DFT results

Within r2SCAN, monoclinic SrAuO₂ [C2/m] is found to have a nearest neighbours (Au–O) of 2.02 Å and a nearest neighbours (Sr–O) of 2.57 Å. the ZnCdS (43.75% Zn)–Zn₀.₅₆₂₅Mg₀.₄₃₇₅S₀.₅Se₀.₅ heterointerface, pseudomorphic on GaAs(001) was studied in HSE06 with spin–orbit coupling, where its electron barrier from the first layer into the second equals 0.676 eV, its hole barrier from the first layer into the second equals -0.040 eV, its computed first layer's gap equals 2.510 eV and its computed second layer's gap equals 3.146 eV.